orthorhombic Cs4Ni3F10 (Cmce, orthorhombic) / r2SCAN+U / vibrational contribution to the entropy at 50 K: 76 J/(mol K) / vibrational contribution to the entropy at 100 K: 197 J/(mol K) / vibrational contribution to the entropy at 200 K: 400 J/(mol K) / vibrational contribution to the entropy at 298 K: 544 J/(mol K) / vibrational contribution to the entropy at 600 K: 824 J/(mol K) / vibrational contribution to the entropy at 1000 K: 1037 J/(mol K)
MnP-type rhodium monoarsenide (RhAs) / r2SCAN / energy above the convex hull: 23 meV per atom / cohesive energy per atom: 4.68 eV per atom / D(E_F): 0.43 per eV per atom / unrenormalised electronic heat capacity coefficient: 2.02 mJ/(mol K²) / ρ_calc: 9.46 g cm⁻³ [experiment: density 9.72 g/cm³ (cherepanovite)]
northupite (Na3Mg(CO3)2Cl) / r2SCAN / vibrational contribution to the entropy at 50 K: 17 J/(mol K) / vibrational contribution to the entropy at 100 K: 70 J/(mol K) / vibrational contribution to the entropy at 200 K: 179 J/(mol K) / vibrational contribution to the entropy at 298 K: 263 J/(mol K) / vibrational contribution to the entropy at 600 K: 441 J/(mol K) / vibrational contribution to the entropy at 1000 K: 590 J/(mol K)
hexagonal La3RhAl3Sn2 (P-62m, hexagonal) / PBEsol+DMFT / Sommerfeld coefficient γ: 5.958 mJ/(mol K²)
AgAuIn2O4 (P-6m2) / r2SCAN / vibrational contribution to the entropy at 50 K: 30.4 J/(mol K) / vibrational contribution to the entropy at 100 K: 76.0 J/(mol K) / vibrational contribution to the entropy at 200 K: 152.8 J/(mol K) / vibrational contribution to the entropy at 298 K: 212.8 J/(mol K) / vibrational contribution to the entropy at 600 K: 337.6 J/(mol K) / vibrational contribution to the entropy at 1000 K: 436.0 J/(mol K)
Ca2Mg3In (R-3m) / r2SCAN / energy above the convex hull: 18 meV per atom / cohesive energy per atom: 2.22 eV per atom / D(E_F): 0.59 per eV per atom / unrenormalised electronic heat capacity coefficient: 8.34 mJ/(mol K²) / ρ_calc: 2.73 g cm⁻³
BiCrIrO6 (P42nm) / r2SCAN+U / energy above the convex hull: 101 meV per atom / D(E_F): 0.08 per eV per atom / unrenormalised electronic heat capacity coefficient: 1.80 mJ/(mol K²) / ρ_calc: 8.77 g cm⁻³ / formation enthalpy with spin-orbit coupling: -1.355 eV per atom
tetragonal Y2ScCSb (P4/mmm, tetragonal) / r2SCAN / energy above the convex hull: 91 meV per atom / cohesive energy per atom: 5.29 eV per atom / D(E_F): 0.65 per eV per atom / unrenormalised electronic heat capacity coefficient: 7.70 mJ/(mol K²) / ρ_calc: 5.48 g cm⁻³ / formation enthalpy with spin-orbit coupling: -0.806 eV per atom
CaHf3N4 (Cmmm) / a learned potential, harmonic, on a structure that the potential relaxed and DFT didn't / edge ratio ν_high/ν_low of the lowest-lying vibrational band gap predicted by an ML potential (1 for a gapless spectrum): 1.07 / vibrational zero-point energy calculated with a machine learning force field: 63.4 meV per atom / S_vib (298 K, MLIP): 160.0 J/(mol K)
orthorhombic MoCu2B4 (Immm, orthorhombic) / PBEsol+DMFT / Sommerfeld coefficient γ: 12.285 mJ/(mol K²)
monoclinic La4SnPTe2 (P2/m, monoclinic) / r2SCAN+rVV10 / energy above the convex hull: 27 meV per atom / cohesive energy per atom: 5.27 eV per atom / D(E_F): 0.33 per eV per atom / unrenormalised electronic heat capacity coefficient: 6.16 mJ/(mol K²) / ρ_calc: 6.08 g cm⁻³ / formation enthalpy with spin-orbit coupling: -1.649 eV per atom
TiV2Sb (P42/mmc) / r2SCAN / energy above the convex hull: 39 meV per atom / cohesive energy per atom: 4.45 eV per atom / D(E_F): 0.70 per eV per atom / unrenormalised electronic heat capacity coefficient: 6.64 mJ/(mol K²) / ρ_calc: 6.99 g cm⁻³ / formation enthalpy with spin-orbit coupling: -0.305 eV per atom